{"compound": "AlGa2Zn", "space_group": "P4/mmm, no. 123", "method": "r2SCAN meta-GGA", "imaginary part of the dielectric constant due to interband transitions at 3 eV": 5.6, "imaginary part of the dielectric constant due to interband transitions at 5 eV": 1.0}
{"compound": "Y2SiO4(CO3)", "space_group": "P-1", "system": "electrons", "method": "HSE06+SOC", "thermoelectric power at 900 K and a carrier density of 1e+18 cm⁻³ [μV K⁻¹]": -813, "thermoelectric power at 900 K and a carrier density of 1e+19 cm⁻³ [μV K⁻¹]": -614, "thermoelectric power at 900 K and a carrier density of 1e+20 cm⁻³ [μV K⁻¹]": -416, "thermoelectric power at 900 K and a carrier density of 1e+21 cm⁻³ [μV K⁻¹]": -216}
{"compound": "YAlWO6", "space_group": "P-31c", "method": "r2SCAN meta-GGA", "VB1–VB2 splitting [eV]": 0.00}
{"compound": "AcLaNa2S4", "space_group": "P2/m, no. 10", "method": "r²SCAN+rVV10", "calculated min. direct gap (incl. SOC) [eV]": 2.96}
{"compound": "monolayer PtTeS stacked on monolayer GaGeTe", "method": "r²SCAN+rVV10", "remark": "unreliable, as it has next to no gap", "binding energy per unit area [meV/Å^2]": 14.5, "d_int [Å]": 3.49, "interface dipole (ID) [eV]": 0.558}
{"compound": "Tl2GaAlS4", "space_group": "I-4", "method": "r²SCAN+rVV10", "E_hull [meV atom⁻¹]": 60, "cohesive energy (E_coh) [eV per atom]": 3.82, "ρ_calc [g/cm3]": 5.36, "formation energy with SOC [eV per atom]": -0.807}
{"compound": "Na2MgGeO4", "space_group": "Pc", "method": "strained cells' levels (r²SCAN, without spin-orbit coupling)", "hole deformation potential [eV]": 2.5}
{"compound": "cubic SnF3(100) with an orthorhombic PbZrO3(001) overlayer", "method": "r²SCAN+rVV10", "work per unit area to separate the interface into two free surfaces [J m-2]": 0.967, "shortest interatomic distance across the interface [Å]": 2.05, "dipole-induced potential shift at the interface [eV]": -2.30}
{"compound": "cubic CaSe(100)/rhombohedral KDyS2(10-14) heterojunction", "method": "r²SCAN+rVV10 with HSE06 band edges", "remark": "4f levels left out", "hole barrier from CaSe into KDyS2 [eV]": 0.643, "electron barrier from KDyS2 into CaSe [eV]": 0.328}
{"compound": "Sr5AgGa2", "space_group": "I4/mcm", "system": "(110) surface, ending in Sr2Ag2 over 2 Sr and, on the other side, ending in 2 Sr over Ga", "method": "r2SCAN meta-GGA", "avg. surface energy γ_s [J m-2]": 0.60, "half the trace of the mean surface stress tensor (tensile positive) [N/m]": 0.3}
{"compound": "AgBaN", "space_group": "C2/m, no. 12", "method": "r²SCAN+rVV10", "Ag 4d electron count per atom (filled states)": 9.9, "centre of gravity of the occupied Ag 4d states with respect to the Fermi energy [eV]": -5.08, "Ba 5p electron count per atom (filled states)": 6.0, "centre of gravity of the occupied Ba 5p states with respect to the Fermi energy [eV]": -13.93, "N 2p electron count per atom (filled states)": 3.7, "centre of gravity of the occupied N 2p states with respect to the Fermi energy [eV]": -5.48}
{"compound": "ScYRb2Se4", "space_group": "P2/m, no. 10", "system": "uniaxially strained by -1.2% along [001]", "method": "r2SCAN meta-GGA", "calculated lowest direct bandgap [eV]": 1.996}